Task: estimate the r2SCAN result for TiMoN2 (titanium molybdenum nitride) in P-3m1.
Answer: volume of the conventional unit cell (Z = 1) 39.34 Å³ and volume per atom 9.835 Å³

Task: estimate the MACE-MPA-0 (machine-learned potential) result for Gd6TaO12 (gadolinium tantalum oxide) in R-3.
Answer: unit-cell volume (hexagonal axes, 57 atoms) 816.7 Å³

Q: What does r2SCAN give for BaS2 (barium disulfide) in Immm?
A: The volume of the conventional unit cell (Z = 2) is 183.7 Å³ and the volume per atom is 30.61 Å³.

Task: estimate the r2SCAN result for HfVSi in I4/mmm.
Answer: unit cell volume (Z = 4) 191.0 Å³ and volume per atom 15.92 Å³

Task: estimate the r2SCAN result for Pb4CuSe2Te3 in I4mm.
Answer: unit cell volume 601.4 Å³, number of atoms in the cell 20 and volume per atom 30.07 Å³

Task: estimate the HSE06 result for Rb2AgNbO4 in I-4.
Answer: volume of the unit cell (16 atoms) 319.9 Å³ and volume per atom 19.99 Å³

Task: estimate the PBE result for PrNi3Ge2 (praseodymium nickel germanide) in P6/mmm.
Answer: unit cell volume (6 atoms) 95.52 Å³ and volume per atom 15.92 Å³

Q: What does r2SCAN+U give for BaNi2F6 (barium nickel fluoride) in P-31m?
A: The unit cell volume (Z = 1) is 136.7 Å³.

Q: What does r2SCAN+rVV10 give for CsFeSe2 in C2/c?
A: The conventional cell volume (Z = 4) is 493.6 Å³.

Q: What does PET-OMAD-S (machine-learned potential) give for ordered Zr2Al0.5Ga0.5 in I422?
A: The unit cell volume (12 atoms) is 239.5 Å³ and the volume per atom is 19.96 Å³.

Q: What does rev-vdW-DF2 give for FeSbTe4 in P2/m?
A: The volume of the unit cell is 159.9 Å³, the number of atoms in the cell is 6 and the volume per atom is 26.65 Å³.

Task: estimate the r2SCAN result for SrV3Si2 (strontium vanadium silicide) in Cmcm.
Answer: unit cell volume (24 atoms) 447.6 Å³ and volume per atom 18.65 Å³